DFT results

crystal  space group  method  mean linear thermal expansivity at 300 K calculated with a machine-learned force field (MLFF) [10⁻⁶/K]  MLIP-predicted mean CLTE, 300 K to 1000 K [10⁻⁶/K]  mean Grüneisen constant at 300 K using a machine-learned force field  MLIP-predicted isochoric thermal pressure coefficient at 300 K [MPa/K]  lattice thermal expansion coefficient (1/a)(da/dT) at 300 K with an ML potential [10⁻⁶/K]  coefficient of thermal expansion in the b direction at 300 K calculated with a machine learning interatomic potential [10⁻⁶/K]
lanthanum ytterbium antimonide (La₂Yb₂Sb₃)  I2₁3, No. 199  a learned potential, quasi-harmonic to first order, on a structure that the potential relaxed and DFT didn't  13.8  14.0  1.58  2.07  13.8  13.8
Ca3Mg4Ir3  Im-3m  a learned potential, quasi-harmonic to first order, on a structure that the potential relaxed and DFT didn't  11.4  12.0  1.18  2.04  11.4  11.4